[r2SCAN+rVV10 with HSE06 band edges] Mg4ZnSe5 (R3m), Al on Mg's site, site 3a at 0 0 0.4: trap level Et − Ev (+1/0) = 2.99 eV, trap depth Ec − Et (+1/0) = 0.05 eV
[r2SCAN with HSE06 band edges] GeSiS4 (I-4), Si vacancy (remark: further charges may be stable): trap level Et − Ev (+2/0) = 0.94 eV, trap depth Ec − Et (+2/0) = 2.64 eV, trap level Et − Ev (0/-2) = 2.56 eV, trap depth Ec − Et (0/-2) = 1.02 eV
[PBE0] β-Si3N4 (P63/m), P on Si's site next to a vacancy of Si (remark: the host may rearrange around P_Si–v_Si(+1); the host may rearrange around P_Si–v_Si(0); P_Si–v_Si can rearrange into a lower defect): trap level Et − Ev (+1/0) = 0.61 eV
[HSE06] ZnGa2GeN4 (I-42m), Ga on Ge's site (remark: further charges may be stable): trap level Et − Ev (0/-1) = 0.31 eV, trap depth Ec − Et (0/-1) = 2.68 eV
[r2SCAN with HSE06 band edges] Ca5Si2N6 (C2/m, No. 12), H interstitial defect (H_i): trap level Et − Ev (+1/-1) = 2.00 eV, trap depth Ec − Et (+1/-1) = 1.73 eV
[r2SCAN+rVV10 with HSE06 band edges] Tl3BSe3 (P21/m, No. 11), F atom occupying a Se lattice site (F_Se), crystallographic site 4f, (x, y, z) = (0.25, 0.58, 0.17): trap level Et − Ev (+1/0) = 1.23 eV, trap depth Ec − Et (+1/0) = 0.01 eV
[HSE06] Y3CuO6 (P-1), F on O's site, site 2i at 0.48 0.74 0.98 (remark: further charges may be stable): trap level Et − Ev (+1/0) = 1.21 eV, trap depth Ec − Et (+1/0) = 1.05 eV
[PBE0] ordered Hf0.5Zr0.5O2 (Pc, No. 7), vacancy-W pair (v_Hf–W_Hf), chemically ordered alloy (remark: W_Hf–v_Hf(-5) may not be converged; some electrons of W_Hf–v_Hf(-7) may be the host's own; W_Hf–v_Hf(-7) may not be converged; W_Hf–v_Hf can rearrange into a lower defect; a level of W_Hf–v_Hf may be missing): trap level Et − Ev (-5/-7) = 5.76 eV
[HSE06] alpha-aluminium oxide, F-Cl pair (F_O–Cl_O) (remark: a lower state of Cl_O–F_O(+3) may be missing): trap level Et − Ev (+3/+2) = 0.43 eV, trap depth Ec − Et (+3/+2) = 7.68 eV
[r2SCAN with HSE06 band edges] K2MgH4 (I4/mmm, No. 139), missing H atom (v_H), on the 4e position, fractional coordinates 0, 0, 0.15: trap level Et − Ev (+1/0) = 2.70 eV, trap depth Ec − Et (+1/0) = 1.82 eV, trap level Et − Ev (0/-1) = 4.16 eV, trap depth Ec − Et (0/-1) = 0.35 eV
[DD-RSH-CAM] TeSO4 (Ima2, No. 46), missing O atom (v_O), 8c position, (x, y, z) = (0.07, 0.64, 0.5) (remark: By its imaginary polar vibration the perfect crystal would distort at 0 K, and these numbers are for the undistorted form): trap level Et − Ev (-1/-2) = 3.47 eV, trap depth Ec − Et (-1/-2) = 2.09 eV
[r²SCAN] melt-quenched amorphous Hf0.1818Si0.1818N0.1818O0.4545, Se atom occupying a Si site (Se_Si), average over sites (remark: the same calculation in HSE06 failed its lab check in oxides; a learned potential made the glass): trap level Et − Ev (+2/+1) = 0.32 eV, trap level Et − Ev (+1/0) = 0.22 eV, trap level Et − Ev (0/-1) = 1.58 eV, trap level Et − Ev (+2/0) = 0.27 eV
[r²SCAN] cubic diamond (carbon), S-B pair (S_C–B_C): trap level Et − Ev (+1/0) = 3.17 eV, trap level Et − Ev (0/-1) = 4.26 eV
[HSE06] ordered Hg0.5Zn0.5Se (I-42d, No. 122), missing Zn atom (v_Zn): trap level Et − Ev (+2/0) = 0.28 eV, trap depth Ec − Et (+2/0) = 0.72 eV, trap level Et − Ev (0/-2) = 0.56 eV, trap depth Ec − Et (0/-2) = 0.44 eV
[DD-RSH-CAM] Zr(PO4)F (C2/c), F vacancy (remark: further charges may be stable): trap level Et − Ev (+1/0) = 6.14 eV, trap depth Ec − Et (+1/0) = 2.54 eV, trap level Et − Ev (0/-1) = 6.68 eV, trap depth Ec − Et (0/-1) = 2.00 eV
[r2SCAN with HSE06 band edges] Ca6GaN5 (P63/mcm, No. 193), missing N atom (v_N), 4d position, fractional coordinates 1/3, 2/3, 0 (remark: further charges may be stable): trap level Et − Ev (+2/+1) = 1.22 eV, trap depth Ec − Et (+2/+1) = 0.41 eV, trap level Et − Ev (+1/0) = 1.60 eV, trap depth Ec − Et (+1/0) = 0.03 eV
[HSE06] BaLa2ZnS5 (I4/mcm, No. 140), antisite La on the Ba sublattice (La_Ba): trap level Et − Ev (+1/0) = 2.32 eV, trap depth Ec − Et (+1/0) = 0.02 eV
[HSE06] Bi3Ga5O12 (Ia-3d, No. 230), missing O atom (v_O) (remark: further charges may be stable): trap level Et − Ev (+2/0) = 2.28 eV, trap depth Ec − Et (+2/0) = 2.13 eV
[HSE06] In2Se3 (Cc), F on Se's site, site 4a at 0.12 0.42 0.35 (remark: further charges may be stable): trap level Et − Ev (+1/-1) = 1.44 eV, trap depth Ec − Et (+1/-1) = 0.05 eV
[HSE06] wurtzite GaN (P63mc), interstitial Mn (remark: further charges may be stable): trap level Et − Ev (+2/+1) = 2.84 eV, trap depth Ec − Et (+2/+1) = 0.36 eV
[HSE06] La2Cu2O2TeS (P4mm, No. 99), Mn atom occupying a Cu lattice site (Mn_Cu): trap level Et − Ev (+1/0) = 1.67 eV, trap depth Ec − Et (+1/0) = 0.63 eV, trap level Et − Ev (0/-1) = 2.20 eV, trap depth Ec − Et (0/-1) = 0.10 eV
[HSE06] ordered ZnTe0.5S0.5 (Cm, No. 8), antisite Te on the Zn sublattice (Te_Zn), 2a site at (0.23, 0, 0.75): trap level Et − Ev (+2/+1) = 0.12 eV, trap depth Ec − Et (+2/+1) = 1.98 eV, trap level Et − Ev (+1/0) = 0.70 eV, trap depth Ec − Et (+1/0) = 1.41 eV, trap level Et − Ev (0/-1) = 1.38 eV, trap depth Ec − Et (0/-1) = 0.72 eV
[r2SCAN+rVV10 with HSE06 band edges] thorium nitride bromide (P4/nmm, No. 129), missing Br atom (v_Br) (remark: further charges may be stable): trap level Et − Ev (+1/0) = 2.76 eV, trap depth Ec − Et (+1/0) = 0.87 eV, trap level Et − Ev (0/-1) = 3.48 eV, trap depth Ec − Et (0/-1) = 0.14 eV
[r2SCAN with HSE06 band edges] Ba2SrSeO6 (Fm-3m, No. 225), N atom occupying an O lattice site (N_O): trap level Et − Ev (+2/0) = 1.41 eV, trap depth Ec − Et (+2/0) = 3.15 eV, trap level Et − Ev (0/-1) = 2.29 eV, trap depth Ec − Et (0/-1) = 2.27 eV
[HSE06] barium aluminum niobate (Fm-3m, No. 225), F atom occupying an O lattice site (F_O) (remark: further charges may be stable): trap level Et − Ev (+1/0) = 3.78 eV, trap depth Ec − Et (+1/0) = 0.71 eV
[HSE06] ordered Cd0.5Zn0.5Se (P3m1, No. 156), F atom occupying a Se lattice site (F_Se), on the 1b lattice site, (x, y, z) = (1/3, 2/3, 0.85): trap level Et − Ev (+1/-1) = 1.45 eV, trap depth Ec − Et (+1/-1) = 0.31 eV
[r2SCAN with HSE06 band edges] Ge3O4 (P42/mbc, No. 135), H interstitial defect (H_i): trap level Et − Ev (+1/-1) = 1.92 eV, trap depth Ec − Et (+1/-1) = 1.26 eV
[r2SCAN with HSE06 band edges] MgZn2Se3 (Cc, No. 9), Al atom occupying a Mg lattice site (Al_Mg): trap level Et − Ev (+1/0) = 2.75 eV, trap depth Ec − Et (+1/0) = 0.03 eV
[HSE06] Mg2VN3 (Cmc21, No. 36), missing vanadium atom (Va_V) (remark: further charges may be stable): trap level Et − Ev (-1/-3) = 2.87 eV, trap depth Ec − Et (-1/-3) = 0.19 eV
[HSE06] ordered MgSe0.2S0.8 (I4/mmm, No. 139), F atom occupying a S lattice site (F_S), on the 4e position, fractional coordinates 0, 0, 0.1: trap level Et − Ev (+1/0) = 3.36 eV, trap depth Ec − Et (+1/0) = 0.16 eV, trap level Et − Ev (0/-1) = 3.42 eV, trap depth Ec − Et (0/-1) = 0.10 eV
[r2SCAN+rVV10 with HSE06 band edges] Ge3TeSe2 (P3m1, No. 156), missing Ge atom (v_Ge), on the 1b lattice site, (x, y, z) = (1/3, 2/3, 0.32): trap level Et − Ev (0/-1) = 0.00 eV, trap depth Ec − Et (0/-1) = 0.69 eV, trap level Et − Ev (-1/-2) = 0.00 eV, trap depth Ec − Et (-1/-2) = 0.69 eV
[HSE06] SrCuSbOSe2 (P21/m, No. 11), missing Sb atom (v_Sb): trap level Et − Ev (-1/-3) = 0.77 eV, trap depth Ec − Et (-1/-3) = 1.10 eV